Nb$_3$VO$_8$ (C2/m) by SevenNet-l3i5 (machine-learned potential) → cell volume V 292.4 Å³, number of formula units Z 2
Nb2Pd4InGa (Pmmm) by HSE06 hybrid DFT → unit-cell volume 127.7 Å³, number of formula units Z 1, volume per atom 15.96 Å³
NbV3O10 (P-4m2) by r2SCAN+rVV10 → unit-cell volume (14 atoms) 179.2 Å³
CaCu$_2$Te$_2$ (P-3m1) by DFT-LDA → volume of the conventional unit cell 110.4 Å³, number of atoms in the cell 5
GaSiO$_3$ (P2$_1$) by r2SCAN meta-GGA → unit cell volume 296.6 Å³, number of formula units Z 4, volume per atom 14.83 Å³
V$_2$Pd$_2$N (R-3m) by r2SCAN meta-GGA → conventional cell volume (hexagonal axes, Z = 3) 181.8 Å³
Ba2AcNb7O17 (P2/m) by r2SCAN meta-GGA → volume of the unit cell 739.8 Å³, number of formula units Z 2
tungsten mononitride (WN) (P6$_3$mc) by HSE06 hybrid DFT → unit cell volume 159.8 Å³, number of formula units Z 8
α-CuMoO4 (P-1) by r2SCAN+U → volume of the conventional unit cell (Z = 6) 522.7 Å³
HfMoNiSi2 (I-4m2) by PET-OMat-S (machine-learned potential) → volume of the unit cell 151.4 Å³, number of formula units Z 2
Ti6GaAlC2 (P4/mmm) by DFT (PBEsol) → unit cell volume 141.1 Å³, number of atoms in the cell 10
SrPdCuSb2 (I-4m2) by r2SCAN meta-GGA → volume of the unit cell (Z = 2) 232.8 Å³, volume per atom 23.28 Å³